Simulation summary

formula	space group	theory	result
MgTi3N	#221	r2SCAN meta-GGA	cell volume (5 atoms) 72.95 Å³
HfZrSn	#107	optB88-vdW	conventional cell volume (Z = 2) 135.4 Å³
Hf2Nb3AlSi2As	Pnma	r2SCAN meta-GGA	cell volume V (Z = 4) 609.1 Å³
CuAu3F8	C2/m	r2SCAN+rVV10	unit cell volume 336.1 Å³; number of formula units Z 2
SrAlSi	#187	r2SCAN+rVV10	volume of the conventional unit cell 74.04 Å³; number of atoms in the cell 3; volume per atom 24.68 Å³
Rb2LiVF6	Fm-3m	r2SCAN+U	volume of the conventional unit cell (40 atoms) 552.0 Å³
NaSrSb	P-62m	rev-vdW-DF2	cell volume V (9 atoms) 287.4 Å³
TlDySiS4	#11	r2SCAN+rVV10	volume of the unit cell 334.6 Å³; number of formula units Z 2